Within r2SCAN, orthorhombic Ag$_{3}$La$_{2}$Pt in Pmm2 is found to have a formation energy of -0.53 eV/atom.
orthorhombic Ag$_{6}$InZn$_{6}$ in Immm was studied in r2SCAN, where its formation energy equals -0.03 eV/atom.
Cu2IrO6 in Pnnm was studied in r2SCAN, where its formation energy equals -0.56 eV/atom.
Within r2SCAN, tetragonal AgBa$_{2}$O$_{6}$Te in I4/m is found to have a formation energy of -1.88 eV/atom.
Within PET-MAD-S 1.6 (machine-learned potential), trigonal Mg$_{2}$P$_{2}$Sr in P$\bar{3}$m1 is found to have a formation energy of -1.16 eV/atom.
orthorhombic In$_{3}$Ru$_{6}$Ta$_{2}$Zr in Cmmm was studied in PBEsol, where its formation energy equals -0.35 eV/atom.
Within r2SCAN, AgMnSi in P4/nmm is found to have a formation energy of 0.03 eV/atom.
Within optB86b-vdW, hexagonal CsDyS$_{2}$ in P6$_{3}$/mmc is found to have a formation energy of -1.99 eV/atom.
cubic Ag$_{2}$O$_{7}$Pd$_{2}$ in Fd$\bar{3}$m was studied in PBEsol, where its formation energy equals -0.26 eV/atom.
Within r2SCAN, orthorhombic Au$_{4}$Ca$_{3}$Ga$_{7}$ in Immm is found to have a formation energy of -0.56 eV/atom.
Within r2SCAN, tetragonal ClFLi in I4/mmm is found to have a formation energy of -1.95 eV/atom.
Within r2SCAN+rVV10, monoclinic Ba$_{6}$BiI$_{3}$Po$_{2}$ in C2/m is found to have a formation energy of -1.70 eV/atom.
Within LAK, NaIBr6 in P-1 (remark: doubtful: it includes the strain energy of another functional's geometry) is found to have a formation energy of -0.68 eV/atom.
triclinic C$_{12}$H$_{10}$CuN$_{6}$O$_{3}$ in P$\bar{1}$ was studied in r2SCAN+rVV10, where its formation energy equals -0.14 eV/atom.
orthorhombic MnS$_{2}$Sn in Pnma was studied in r2SCAN+rVV10, where its formation energy equals -0.78 eV/atom.
tetragonal GeIn$_{2}$Se in I$\bar{4}$2d was studied in r2SCAN+rVV10, where its formation energy equals -0.31 eV/atom.
Within HSE06, K2V3O8 in P21212 is found to have a formation energy of -2.47 eV/atom.
Ru3Rh in P-6m2 was studied in r2SCAN, where its formation energy equals 0.00 eV/atom.
cubic B$_{2}$N$_{4}$Sr$_{3}$ in Fd$\bar{3}$m was studied in r2SCAN, where its formation energy equals -1.27 eV/atom.
tetragonal BaGe$_{2}$PdZn in I$\bar{4}$m2 was studied in r2SCAN, where its formation energy equals -0.56 eV/atom.
Within PBEsol, tetragonal CoFeSiTi in P4$_{2}$22 is found to have a formation energy of -0.61 eV/atom.
tetragonal InNi$_{6}$Ti in P4/mmm was studied in r2SCAN, where its formation energy equals -0.26 eV/atom.
Rb(NH3)2Br in C2/c was studied in r2SCAN+rVV10, where its formation energy equals -0.67 eV/atom.
monoclinic HgI$_{3}$Na in C2/m was studied in r2SCAN, where its formation energy equals -0.93 eV/atom.
Within r2SCAN, monoclinic Au$_{4}$Ca$_{3}$Mg$_{2}$ in C2/m is found to have a formation energy of -0.71 eV/atom.
Within r2SCAN, orthorhombic Ca$_{2}$O$_{3}$S$_{3}$Ti$_{2}$ in Fmm2 is found to have a formation energy of -2.57 eV/atom.
MnSc3Se6 in R3 was studied in r2SCAN, where its formation energy equals -1.58 eV/atom.
orthorhombic Al$_{2}$Cu$_{3}$Pt$_{3}$ in Pmmm was studied in r2SCAN, where its formation energy equals -0.62 eV/atom.
Within r2SCAN+rVV10, monoclinic S$_{6}$Sb$_{3}$Y in P2$_{1}$/m is found to have a formation energy of -0.84 eV/atom.
trigonal Al$_{2}$CoCuNi in P3m1 was studied in LDA, where its formation energy equals -0.28 eV/atom.
Within r2SCAN, orthorhombic gallium orthovanadate in Cmcm is found to have a formation energy of -2.33 eV/atom.
Within r2SCAN+rVV10, C15H16Br2Cl2O4V in P2/c is found to have a formation energy of -0.33 eV/atom.